Calculated properties

Formula; Space group; Theory; Plasma frequency [eV]; Fermi-surface rms of the electron group velocity [×10⁶ m/s]; Electronic density of states N(EF) for both spin directions [per eV per atom]; Electron-phonon coupling strength; Transport e-ph coupling strength (λtr); Phonon energy at 50% of the integrated transport EPC strength λtr [meV]
Nb3B3C; Cmcm; r²SCAN; 4.1; 0.55; 0.22; 0.54; 0.67; 21
rock salt PaAs; -; PBEsol + SOC; 2.5; 0.19; 1.43; 0.09; 0.09; 13